Computed values

| compound | symmetry | theory | remark | elastic stiffness constant C12 [GPa] | elastic stiffness constant C13 [GPa] | elastic stiffness constant C33 [GPa] | elastic stiffness constant C44 [GPa] | maximum atom-resolved spin moment [Bohr magnetons] | Hill-averaged Poisson ratio |
|---|---|---|---|---|---|---|---|---|---|
| Ti2MnFe | P4/mmm | r²SCAN | doubtful | -9.94 | -17.32 | 91.91 | 65.60 | 1.744 | -0.071 |